SrSbTe2F (P4/nmm) by r²SCAN+rVV10 -> E_coh 3.85 eV atom⁻¹, D_calc 5.69 g/cm³, SOC-corrected formation energy -1.719 eV atom⁻¹
Sn3Au4GeAs4 (P1) by GGA-PBEsol -> formation energy -0.07 eV atom⁻¹
B2 TbMg(100) contact on cubic IrP3(100) by r²SCAN+rVV10 with HSE06 band edges (remark: this method failed a lab check: a barrier's change between two metals on one substrate; 4f levels left out) -> φBn 1.15 eV, φBp -0.456 eV
Hf2O3 (C2/m), +1.5% uniaxial strain along [010] by PET-OMAD-S (machine-learned potential) -> average volume per atom 12.6 Å³ per atom
Pd2NiCr (P4/mmm) by r²SCAN -> bulk modulus 164 GPa
CuSrLiF6 (P312) by r²SCAN -> E_hull 0.0 meV/atom, E_coh 4.29 eV atom⁻¹, D_calc 3.83 g/cm³
Sr2NO6H3 (P-62m), Sr self-interstitial by HSE (remark: further charges may be stable) -> (+2/+1) double donor level above the valence band 2.34 eV, (+2/+1) double donor level below the conduction band 2.40 eV
V6O7F5 (P1) by r²SCAN+U -> μ0M 0.66 T
CaRbSbI6 (P312), +1.5% biaxial strain in the (0001) plane, other dimensions held by GGA-PBEsol -> computed Eg (direct) 2.547 eV
BiSc4P2 (Cmcm) by r²SCAN -> Im ε_inter at ħω = 0.5 eV 32, Im ε_inter at ħω = 0.75 eV 19, Im ε_inter at ħω = 1 eV 11, Im ε_inter at ħω = 1.25 eV 7.9, Im ε_inter at ħω = 1.5 eV 7.5, Im ε_inter at ħω = 2 eV 12
HfCu2BaS4 (I222), +1.2% uniaxial strain along [100] by HSE -> computed energy band gap 2.33 eV
ZnO(10-10)–ZrRu interface by r²SCAN with HSE06 band edges (remark: this method failed its lab check) -> φBn -0.17 eV, φBp 2.67 eV
MoPd6Pt (Amm2) by r²SCAN -> plasma energy ħω_p 3.12 eV, rms Fermi velocity ⟨v_F²⟩^(1/2) 2.60 ×10⁵ m/s, ρ0 × λ 15.4 ×10⁻¹⁶ Ω m², lowest plasma frequency ωp 2.33 eV, ωp,max 3.74 eV, product of resistivity and electron mean free path along the most favourable axis 11.3 ×10⁻¹⁶ Ω m²
Ca5SeS4 (C2/m), H in an interstitial position by HSE -> (+1/−1) transition level above the valence band 2.05 eV, (+1/−1) transition level below the conduction band 1.19 eV
C9H16O5Si2 (C2/c) by HSE -> computed Eg (direct) 7.46 eV, computed band-gap energy (incl. SOC) 7.44 eV
Ca6Tc2N6H (R-3) by r²SCAN -> average volume per atom 14.8 Å³ per atom
SrMgPdSn2 (P4/nmm), 119Sn Mössbauer spectrum by r²SCAN -> ⟨δ⟩ relative to CaSnO3 or SnO2 1.92 mm/s
SnAgSeF (P4/nmm) by HSE -> ε∞ 9.42, refractive index (RI) 3.07, birefringence Δn 0.609, R (below Eg) 0.259, electronic dipole polarizability 13.7 Å³ per formula unit
AlGa2AuLa (Imm2) by r²SCAN -> density of states at the Fermi level 0.24 per eV per atom
Zn2GeSiP4 (I-4), at 300 K by r²SCAN -> median heat-carrier MFP 640 nm, median group velocity of heat-carrying phonons 3.5 km/s, median lifetime of heat-carrying phonons 150 ps
IrYLa2Ca (P4/mmm) by r²SCAN -> plasma energy ħω_p 2.95 eV, rms Fermi velocity ⟨v_F²⟩^(1/2) 3.03 ×10⁵ m/s, ρ0 × λ 19.1 ×10⁻¹⁶ Ω m², lowest plasma frequency ωp 2.84 eV, ωp,max 3.01 eV, product of resistivity and electron mean free path along the most favourable axis 18.6 ×10⁻¹⁶ Ω m²
VCs2Cl4F2 (C2/m) by r²SCAN+U+rVV10 -> 2p-projected electron count per F site in the occupied bands 5.5, occupied F 2p band center relative to the valence band maximum -4.16 eV
LaBiO2Te (I4mm) by HSE06 + spin-orbit coupling -> thermoelectric power of the undoped crystal at 600 K with density-of-states scattering -809 μV/K, thermoelectric power of the undoped crystal at 900 K with density-of-states scattering -521 μV/K
CsCdP (Cmcm) by r²SCAN -> bulk modulus 14 GPa